Computed values

Formula & Space group & Method & Result \\
\hline
monoclinic zirconium(IV) chloride & P2/c & r2SCAN meta-GGA & conventional cell volume 295.1 Å³; number of atoms in the cell 10 \\
trigonal In2NP & P3m1 & PBE+SOC & conventional cell volume (4 atoms) 85.77 Å³; volume per atom 21.44 Å³ \\
niobium gallium carbide MAX phase & P63/mmc & BEEF-vdW & conventional cell volume (Z = 2) 117.1 Å³ \\
tetragonal W2Pd & P4/nmm & GAM & conventional cell volume (Z = 2) 94.33 Å³ \\
tetragonal TbFeSi & P4/nmm & DFT (PBEsol) & conventional cell volume 103.1 Å³; number of formula units Z 2 \\
monoclinic LaCr3O6 & C2/m & r2SCAN+U & conventional cell volume (Z = 2) 254.6 Å³ \\
wurtzite zinc sulphide & - & PET-MAD-S 1.6 (machine-learned potential) & conventional cell volume (4 atoms) 78.44 Å³ \\
trigonal Ba2Rh & P-3m1 & r2SCAN+rVV10 & conventional cell volume (Z = 1) 124.6 Å³ \\
triclinic K2BaV2(PO4)4 & P-1 & r2SCAN+U & conventional cell volume (Z = 1) 346.5 Å³ \\
monoclinic Ag2Ga2Se3S & C2 & HSE06 hybrid DFT & conventional cell volume 387.7 Å³; number of formula units Z 2 \\
monoclinic SrAuO2 & C2/m & r2SCAN meta-GGA & conventional cell volume 253.0 Å³; number of atoms in the cell 16 \\
W2Re2S5Te3 & P3m1 & rev-vdW-DF2 & conventional cell volume 240.0 Å³; number of formula units Z 1 \\
CuBe2AsS & P4/nmm & r2SCAN+rVV10 & conventional cell volume 147.9 Å³; number of formula units Z 2; volume per atom 14.79 Å³ \\
AlZrTa & Cmme & PET-OMAD-S (machine-learned potential) & conventional cell volume 222.6 Å³; number of atoms in the cell 12 \\
monoclinic Sb2F5 & C2 & r2SCAN+rVV10 & conventional cell volume 1352 Å³; number of atoms in the cell 84 \\
orthorhombic potassium plumbate & Pnma & r2SCAN meta-GGA & conventional cell volume 442.6 Å³; number of atoms in the cell 24 \\